Computed values

Bi2NiHfO6 (space group Pc) | r²SCAN+U+rVV10 | unit cell volume (40 atoms) 523.6 Å³
VBa4N4 (space group P-1) | DFT (r2SCAN) | unit cell volume 410.9 Å³ | number of formula units Z 2 | volume per atom 22.83 Å³
AlOsRe4WV3 (space group I4/mmm) | DFT (r2SCAN) | unit cell volume 564.8 Å³ | number of formula units Z 4
TaScCl8 (space group P2) | PBE+D3(BJ) | unit cell volume 264.1 Å³ | number of atoms in the cell 10
ZnCd2Se3 (space group I-4m2) | DFT-LDA | unit cell volume 300.4 Å³ | number of atoms in the cell 12
AlNaCs2Cl6 (space group Fm-3m) | AM05 | unit cell volume (Z = 4) 1116 Å³
Cs2SiCl6 (space group Fm-3m) | DFT (r2SCAN) | unit cell volume (Z = 4) 1079 Å³
CrP3O9 (space group Cc) | r²SCAN+U | unit cell volume (Z = 4) 631.8 Å³
Ba2F2ICl (space group P4mm) | SevenNet-l3i5 (machine-learned potential) | unit cell volume 170.5 Å³ | number of atoms in the cell 6
AlGa3Ag (space group P63mc) | PET-MAD-S 1.6 (machine-learned potential) | unit cell volume (10 atoms) 169.2 Å³
TlCuCl2F (space group Cmme) | r²SCAN+rVV10 | unit cell volume 401.0 Å³ | number of atoms in the cell 20 | volume per atom 20.05 Å³
L21 GaMnNi2 | revPBE | unit cell volume 200.2 Å³ | number of atoms in the cell 16 | volume per atom 12.51 Å³